Calculated properties

Task: estimate the PBEsol result for Zn3As2 (space group R-3c).
Answer: volume of the conventional unit cell (hexagonal axes, Z = 6) 537.4 Å³ and volume per atom 17.91 Å³